First-principles data

PET-MAD-S 1.6 (machine-learned potential) predicts that Mg₂Cd₃ZnS₆ (space group #115) has an average volume per atom of 23.4 A^3/atom.
DFT-r2SCAN predicts that Ta₄Mo₂C₅ (space group #166) has an average volume per atom of 11.6 A^3/atom.
DFT-r2SCAN gives BaZnSb2O5 (space group C2/c) an average volume per atom of 17.9 A^3/atom.
r2SCAN+U+rVV10 gives Cs₂LiVCl₆ (space group #164) an average volume per atom of 26.4 A^3/atom.
DFT-r2SCAN gives Sr₂PaO₄ (space group #55) an average volume per atom of 16.6 A^3/atom.
r2SCAN+rVV10 gives USCl₉ (space group #19) an average volume per atom of 28.1 A^3/atom.
DFT-r2SCAN gives Ga₅HfO₃ (space group #14) (spin polarization neglected) an average volume per atom of 15.3 A^3/atom.
r2SCAN+rVV10 predicts that Bi₂PdHfO₆ (space group #1) has an average volume per atom of 14.5 A^3/atom.